At the PBEsol level, Si3GeN4O2 (space group P1) shows a unit cell volume (10 atoms) of 124.0 Å³. According to HSE06, LiO (space group P-6m2) has a unit cell volume of 32.81 Å³, a number of atoms in the cell of 4 and a volume per atom of 8.202 Å³. At the r2SCAN level, intermetallic Mg$_{2}$Rh$_{3}$Bi (space group P$\bar{3}$m1, trigonal) shows a unit cell volume of 96.06 Å³ and a number of formula units Z of 1. At the r2SCAN level, Ir$_{3}$P$_{2}$Sc$_{3}$Si (space group P$\bar{6}$2m, hexagonal) shows a unit cell volume of 136.9 Å³ and a number of formula units Z of 1. At the r2SCAN-L level, intermetallic NbAg (space group P4/mmm, tetragonal) shows a unit cell volume of 35.10 Å³ and a number of formula units Z of 1. At the r2SCAN+rVV10 level, ZrZnBi2 (space group P2/m) shows a unit cell volume (80 atoms) of 1914 Å³. According to PBE, IrNiSi$_{4}$ (iridium nickel silicide) (space group R$\bar{3}$m, rhombohedral) has a unit cell volume (hexagonal axes, 18 atoms) of 260.8 Å³. At the PET-MAD-S 1.6 (machine-learned potential) level, AlAs$_{2}$GaIn$_{2}$P$_{2}$ (space group Pmm2, orthorhombic) shows a unit cell volume of 193.6 Å³ and a number of formula units Z of 1. At the r2SCAN+rVV10 level, CuInGa$_{4}$Te$_{8}$ (copper indium gallium telluride) (space group P$\bar{4}$2m, tetragonal) shows a unit cell volume (14 atoms) of 427.3 Å³ and a volume per atom of 30.52 Å³. At the r2SCAN level, CsNaCuSb (space group Pbcm) shows a unit cell volume of 517.6 Å³, a number of formula units Z of 4 and a volume per atom of 32.35 Å³. According to r2SCAN, FePd$_{2}$Te$_{2}$ (iron palladium telluride) (space group P2$_{1}$/m, monoclinic) has a unit cell volume (Z = 2) of 207.6 Å³. According to r2SCAN+rVV10, marcasite-type NiSe2 (space group Pnnm) has a unit cell volume (Z = 2) of 110.1 Å³. At the PET-OMAD-S+D3(BJ) (machine-learned potential) level, AgAs$_{2}$CuGa$_{4}$Te$_{4}$ (space group C222, orthorhombic) shows a unit cell volume of 612.5 Å³ and a number of atoms in the cell of 24. According to r2SCAN-L, BaSrMo$_{2}$O$_{8}$ (barium strontium molybdenum oxide) (space group I$\bar{4}$m2, tetragonal) has a unit cell volume of 430.7 Å³ and a number of formula units Z of 2. According to r2SCAN+rVV10, Be$_{3}$Cd$_{2}$S$_{3}$Se$_{2}$ (space group Imm2, orthorhombic) has a unit cell volume (Z = 2) of 384.8 Å³. At the WC level, intermetallic NaSnBi$_{2}$ (space group P4/mmm, tetragonal) shows a unit cell volume of 115.7 Å³ and a number of formula units Z of 1. According to r2SCAN, Co2ZrIn (space group Fm-3m) has a unit cell volume of 249.9 Å³ and a number of formula units Z of 4. At the r2SCAN+D3(BJ)-ATM+SOC level, Sc2Ag3 (space group I4/mmm) shows a unit cell volume of 188.9 Å³ and a number of atoms in the cell of 10. According to r2SCAN, intermetallic La$_{3}$Ag$_{2}$Zn$_{7}$ (space group R$\bar{3}$m, rhombohedral) has a unit cell volume (hexagonal axes) of 722.2 Å³ and a number of formula units Z of 3. At the r2SCAN level, Ta$_{3}$W$_{4}$C$_{2}$ (tantalum tungsten carbide) (space group I4/mmm, tetragonal) shows a unit cell volume (18 atoms) of 255.1 Å³. According to r2SCAN, antifluorite K2Se (space group Fm-3m) has a unit cell volume of 453.6 Å³ and a number of formula units Z of 4. According to r2SCAN+rVV10, InGa$_{2}$AlSb$_{4}$ (indium gallium aluminum antimonide) (space group Pmn2$_{1}$, orthorhombic) has a unit cell volume of 481.3 Å³ and a number of formula units Z of 2. At the optB88-vdW level, dhcp palladium shows a unit cell volume of 61.98 Å³ and a number of atoms in the cell of 4. According to r2SCAN, intermetallic WPtAg (space group P2/m, monoclinic) has a unit cell volume of 190.9 Å³ and a number of atoms in the cell of 12. According to LDA, Ba$_{6}$PbSnO$_{2}$ (barium lead tin oxide) (space group P4/mmm, tetragonal) has a unit cell volume of 311.0 Å³, a number of atoms in the cell of 10 and a volume per atom of 31.10 Å³. At the r2SCAN+rVV10 level, C15b HfNi$_{5}$ shows a unit cell volume (24 atoms) of 285.4 Å³. According to PET-MAD-S 1.6 (machine-learned potential), KHgCl$_{3}$ (potassium mercury chloride) (space group Pm$\bar{3}$m, cubic) has a unit cell volume (Z = 1) of 146.1 Å³ and a volume per atom of 29.22 Å³. According to HSE06, Na$_{2}$SSe$_{3}$SnZn (space group Cm, monoclinic) has a unit cell volume of 408.5 Å³ and a number of atoms in the cell of 16. At the PBEsol level, Pb$_{4}$S$_{3}$Se$_{2}$Sn$_{4}$Te$_{3}$ (space group Pm, monoclinic) shows a unit cell volume of 463.8 Å³ and a number of atoms in the cell of 16. According to SevenNet-0 (machine-learned potential), TlInMo2O8 (space group P-3m1) has a unit cell volume of 236.1 Å³ and a number of formula units Z of 1. According to r2SCAN, Ra2BaZrO5 (space group P4mm) has a unit cell volume of 170.3 Å³ and a number of atoms in the cell of 9. According to r2SCAN, Sn6In6P2N (space group C2/m) has a unit cell volume of 738.3 Å³, a number of formula units Z of 2 and a volume per atom of 24.61 Å³.